{"compound": "AuSbO₂", "space_group": "R3̄m", "system": "-3% (0001) biaxial strain", "method": "DFT (LDA)", "calculated band gap [eV]": 0.0}
{"compound": "PtCu₂Zn", "space_group": "Pmmn", "method": "DFT-r2SCAN", "calculated band gap [eV]": 0.0}
{"compound": "Pd₄Pt₂Ge₃", "space_group": "Amm2", "method": "HISS", "calculated band gap [eV]": 0.0}
{"compound": "(101̄0) YNi₂Ge surface", "space_group": "P6₃/mmc", "system": "3.5 Å thick layer", "method": "HSEsol", "calculated band gap [eV]": 0.0}
{"compound": "wurtzite-derived beryllium silicon nitride", "method": "GW (G0W0@r2SCAN)", "calculated band gap [eV]": 7.4}
{"compound": "NaIn2TiI6", "space_group": "P1", "method": "DFT-HSE06", "calculated band gap [eV]": 1.8}
{"compound": "Sn2Bi2Te5", "space_group": "Cm", "method": "r2SCAN+SOC", "calculated band gap [eV]": 0.0}
{"compound": "Ba₄RhAg₂", "space_group": "C2/m", "method": "DFT-r2SCAN", "calculated band gap [eV]": 0.0}